DFT results

r²SCAN+rVV10 run on K2CaZnAs2 (space group Ibam) finished: energy separation between the two highest valence bands = 0.19 eV
r²SCAN+rVV10 run on SrGe2S5 (space group Fd-3m) finished: energy separation between the two highest valence bands = 0.00 eV
r²SCAN run on PbSbO2At (space group Cmcm) finished: energy separation between the two highest valence bands = 0.00 eV
r²SCAN+rVV10 run on Cs3InAs2 (space group Ibam) finished: energy separation between the two highest valence bands = 0.04 eV
r²SCAN run on CaRh2O4 (space group Fd-3m) finished: energy separation between the two highest valence bands = 0.24 eV
r²SCAN run on InGaAl2S6 (space group C2/c) finished: energy separation between the two highest valence bands = 0.04 eV
r²SCAN run on Sm2(CN2)NCl (space group Cmmm) finished: energy separation between the two highest valence bands = 0.42 eV
r²SCAN run on Rb2MgZnF6 (space group P4/mmm) finished: energy separation between the two highest valence bands = 0.52 eV
r²SCAN run on Zn2TeS (space group P-4m2) finished: energy separation between the two highest valence bands = 0.00 eV
r²SCAN run on LiThF5 (space group I41/a) finished: energy separation between the two highest valence bands = 0.00 eV
r²SCAN+rVV10 run on GeH4 (space group P212121) finished: energy separation between the two highest valence bands = 0.00 eV
r²SCAN run on LaZn3As3 (space group Ama2) finished: energy separation between the two highest valence bands = 0.00 eV
r²SCAN run on ZnAlON (space group Pca21) finished: energy separation between the two highest valence bands = 0.00 eV
r²SCAN+rVV10 run on SrCuScTe3 (space group Cmcm) finished: energy separation between the two highest valence bands = 0.02 eV
r²SCAN run on BiCdVO5 (space group Pna21) finished: energy separation between the two highest valence bands = 0.00 eV
r²SCAN run on Rb2CaSnO4 (space group I-4) finished: energy separation between the two highest valence bands = 0.00 eV
r²SCAN run on KBS2O8 (space group P4/ncc) finished: energy separation between the two highest valence bands = 0.00 eV
r²SCAN run on Cs2LiY(BH4)6 (space group Fm-3) finished: energy separation between the two highest valence bands = 0.00 eV
r²SCAN+rVV10 run on C5H15NO6P2 (space group P-1) finished: energy separation between the two highest valence bands = 0.10 eV
r²SCAN run on KNa2O(OH) (space group I4mm) finished: energy separation between the two highest valence bands = 0.00 eV
r²SCAN+rVV10 run on Cs3PmAc2Te6 (space group C2/m) finished: energy separation between the two highest valence bands = 0.00 eV
r²SCAN run on CaSnO3 (calcium stannate) (space group Imma) finished: energy separation between the two highest valence bands = 0.12 eV
r²SCAN run on SrGe2O5 (space group Cmce) finished: energy separation between the two highest valence bands = 0.00 eV
r²SCAN+rVV10 run on Ruddlesden–Popper Cs3Cd2Cl7 finished: energy separation between the two highest valence bands = 0.00 eV